Calculated properties

Crystal; Symmetry; Method; Remark; Result
In5BiSe4; Immm; r²SCAN; -; cell volume V (Z = 2) 527.3 Å³
KMoO2(PO4); Fddd; r²SCAN; -; "cell volume V 2137 Å³; number of atoms in the cell 144"
YHf2Ga9; P4/mmm; r²SCAN; -; "cell volume V 210.2 Å³; number of atoms in the cell 12"
Ti2WAl3; P2/m; HSE; -; cell volume V (6 atoms) 93.47 Å³
V2Pt3; C2/m; r2SCAN+D4; -; "cell volume V 289.6 Å³; number of atoms in the cell 20; volume per atom 14.48 Å³"
Co4Fe3Ni; P-6m2; MEAM (force field); -; "cell volume V (8 atoms) 90.84 Å³; volume per atom 11.36 Å³"
BiTaO4; Cmmm; MACE-MPA-0+D3(BJ) (machine-learned potential); -; "cell volume V (Z = 2) 172.0 Å³; volume per atom 14.33 Å³"
YInAlN3; I4mm; SevenNet-0+D3(BJ) (machine-learned potential); -; cell volume V (12 atoms) 145.8 Å³
Ta3NbP4; Imm2; GGA-PBEsol; -; "cell volume V 248.0 Å³; number of formula units Z 2; volume per atom 15.50 Å³"
AuZnIn2; P6_3/mmc; r²SCAN; -; cell volume V (8 atoms) 178.8 Å³
ZrCrB4; Cmmm; r²SCAN; -; "cell volume V 217.2 Å³; number of formula units Z 4"
TiS; P-6m2; LDA; -; "cell volume V 27.97 Å³; number of formula units Z 1; volume per atom 13.98 Å³"
Sc3AlN4; C2/m; PET-OMat-S+D3(BJ) (machine-learned potential); -; "cell volume V 338.9 Å³; number of formula units Z 4; volume per atom 10.59 Å³"
Pb2MnI6; P-31m; LDA; -; cell volume V (9 atoms) 331.7 Å³
VSe2N3Cl2; P-1; PET-OMat-S+D3(BJ) (machine-learned potential); -; cell volume V (16 atoms) 304.4 Å³
BaSbSi; P-6m2; GGA-PBEsol; -; cell volume V (3 atoms) 91.51 Å³
Y2Co2Zn; Immm; r²SCAN; -; "cell volume V 186.2 Å³; number of formula units Z 2"
ZrSe; Cmcm; GGA-PBEsol; -; cell volume V (Z = 4) 154.2 Å³
PaNiSb2; P4/nmm; r²SCAN; -; cell volume V (Z = 2) 173.8 Å³
La4Ti3O12; R-3; r²SCAN; -; "cell volume V (hexagonal axes) 702.2 Å³; number of formula units Z 3; volume per atom 12.32 Å³"
Al2B2N3As; Pmm2; r2SCAN+rVV10; -; "cell volume V (8 atoms) 79.35 Å³; volume per atom 9.918 Å³"
Sc3Ti3W2Zn4; I4/mmm; r2SCAN+D3(BJ)-ATM; -; "cell volume V (24 atoms) 405.9 Å³; volume per atom 16.91 Å³"
TaNb2WS8; P-6m2; GFN1-xTB (tight binding); doubtful: it relaxed to a cell whose proportions differ from the given one's by over 8%; "cell volume V 199.7 Å³; number of atoms in the cell 12"
HfZr3S8; R-3m; GGA-PBEsol; -; "cell volume V (hexagonal axes) 663.2 Å³; number of formula units Z 3; volume per atom 18.42 Å³"
CoNi2B; P1; GGA-PBEsol; -; "cell volume V 143.6 Å³; number of atoms in the cell 16"
BN; F-43m; rVV10; -; "cell volume V 48.10 Å³; number of atoms in the cell 8"
BaSbO3Se; R-3; r²SCAN; -; "cell volume V (hexagonal axes) 793.8 Å³; number of atoms in the cell 36"
Be2C; Fm-3m; r2SCAN+rVV10; -; "cell volume V 80.52 Å³; number of atoms in the cell 12; volume per atom 6.710 Å³"
Ti4MoV3C4; R3m; GGA-PBEsol; -; cell volume V (hexagonal axes, 36 atoms) 428.3 Å³
Sc3As2Te; C2/m; GGA-PBEsol; -; "cell volume V (Z = 2) 255.9 Å³; volume per atom 21.32 Å³"
KIn2F7; Cmmm; GGA-PBEsol; -; "cell volume V 301.6 Å³; number of formula units Z 2; volume per atom 15.08 Å³"
Y4PdSe2S; P2/m; r²SCAN; -; "cell volume V (8 atoms) 188.2 Å³; volume per atom 23.52 Å³"